AgZnRuF₆ in P3̄1c; r2SCAN; mean Ag Bader volume 20.2 Å³; mean Zn Bader volume 8.9 Å³; mean Ru Bader volume 12.5 Å³; mean F Bader volume 14.3 Å³
YBi₁₅O₂₄ in Pm, neutral O vacancy; r2SCAN; total magnetic moment difference (cell with one vacancy minus perfect cell) 0.00 μB